Simulation summary

crystal & space group & system & functional & 50% thermal conductivity accumulation frequency at 100 nm grain size [cm⁻¹] & 90% thermal conductivity accumulation frequency at 100 nm grain size [cm⁻¹] \\
\hline
InGeTe$_{3}$ & P-31m, No. 162 & at 300 K & r2SCAN+rVV10 & 34 & 62 \\
In2IrO6 & Pnnm & at 600 K & r²SCAN & 60 & 173 \\
RbNaTiO$_{3}$ & C2/c, No. 15 & at 600 K & r²SCAN & 110 & 522 \\
FeGaF6 & R-3 & at 300 K & r2SCAN+U & 91 & 280 \\
AgInGa$_{4}$Te$_{8}$ & C2, No. 5 & at 600 K & r2SCAN+rVV10 & 28 & 62 \\
Na$_{4}$CoTeO$_{6}$ & P2/c, No. 13 & at 600 K & r2SCAN+U & 69 & 250 \\
KLiThSe3 & Cmcm & at 300 K & r2SCAN+rVV10 & 46 & 148 \\
GaTeCl & Pnnm & at 600 K & r2SCAN+rVV10 & 41 & 96 \\